Simulation summary

Q: What does Boltzmann equation in r2SCAN+rVV10, with Sc's mass set to 114.8 give for BiScS3 [Pnma] (temperature: 300, mass of: Sc, mass: 114.8)?
A: The share of the lattice thermal conductivity that is tunnelling between modes at 300 K by the Boltzmann equation in r2SCAN, with one element's mass changed is 7.07 %, the share of the heat-carrying phonons' scattering that is by four-phonon collisions at 300 K by the Boltzmann equation in r2SCAN, with one element's mass changed is 8.7 %, the free path beyond which half of the heat is carried at 300 K by the Boltzmann equation in r2SCAN, with one element's mass changed is 32.7 nm, the lattice thermal conductivity along a at 300 K by the Boltzmann equation in r2SCAN, with one element's mass changed is 1.51 W/(m K), the lattice thermal conductivity along b at 300 K by the Boltzmann equation in r2SCAN, with one element's mass changed is 4.06 W/(m K) and the lattice thermal conductivity along c at 300 K by the Boltzmann equation in r2SCAN, with one element's mass changed is 1.15 W/(m K).